First-principles data

Sc2Ni4ZnGa3 (space group P-4m2) / r2SCAN meta-GGA / wavelength of the reflectance dip: 550 nm / reflectance at the dip: 49 %
Sc-Fe-Co compound Sc6FeCo (space group I4/mmm) / r2SCAN meta-GGA / wavelength of the reflectance dip: 600 nm / reflectance at the dip: 43 %
Fe-Ga compound Fe7Ga (space group I4/mmm) / r2SCAN meta-GGA / wavelength of the reflectance dip: 480 nm / reflectance at the dip: 50 %
Hf-Zr compound HfZr3 (space group P6_3/mmc) / r2SCAN meta-GGA / wavelength of the reflectance dip: 740 nm / reflectance at the dip: 58 %
calcium nickel ruthenium boride (CaNiRuB2) (space group I-4m2) / r2SCAN meta-GGA / wavelength of the reflectance dip: 400 nm / reflectance at the dip: 35 %
Sc-Rh-Pt-Zn compound Sc4Rh2PtZn (space group R-3m) / r2SCAN meta-GGA / wavelength of the reflectance dip: 460 nm / reflectance at the dip: 29 %
Ca-Rh-Ga compound Ca2RhGa12 (space group P4/mmm) / r2SCAN meta-GGA / wavelength of the reflectance dip: 660 nm / reflectance at the dip: 56 %
scandium indium selenide (Sc2InSe) (space group R3m) / r2SCAN meta-GGA / wavelength of the reflectance dip: 390 nm / reflectance at the dip: 33 %
Rh-Ir-Ga compound Rh5IrGa6 (space group Immm) / r2SCAN meta-GGA / wavelength of the reflectance dip: 650 nm / reflectance at the dip: 43 %
La-Ni-Al compound LaNi2Al10 (space group Cmcm) / r2SCAN meta-GGA / wavelength of the reflectance dip: 410 nm / reflectance at the dip: 62 %
strontium ruthenium silicide (SrRuSi) (space group P4/nmm) / r2SCAN meta-GGA / wavelength of the reflectance dip: 620 nm / reflectance at the dip: 30 %
Sr-Zr-Pd compound SrZrPd6 (space group P4/mmm) / r2SCAN meta-GGA / wavelength of the reflectance dip: 400 nm / reflectance at the dip: 46 %
Sc4ZrCu (space group P4/mmm) / r2SCAN meta-GGA / wavelength of the reflectance dip: 400 nm / reflectance at the dip: 40 %
Mg-Ir-Ag-Zn compound Mg2Ir2AgZn5 (space group P4/mbm) / r2SCAN meta-GGA / wavelength of the reflectance dip: 410 nm / reflectance at the dip: 46 %
Fe-Co-Al compound Fe2Co2Al (space group R-3m) / r2SCAN meta-GGA / wavelength of the reflectance dip: 450 nm / reflectance at the dip: 49 %
Ba-Cu compound BaCu3 (space group P6_3/mmc) / r2SCAN meta-GGA / wavelength of the reflectance dip: 390 nm / reflectance at the dip: 46 %